First-principles data

r2SCAN+rVV10 gives Sb-121 Mossbauer data on Sn5SbSe4 [I4/m] an isomer shift against InSb (Sb) of -0.43 mm/s, a quadrupole coupling (Sb) of -7.26 mm/s, a field gradient Vzz (Sb) of 16.6 ×10²¹ V/m² and a field gradient's asymmetry (Sb) of 0.00.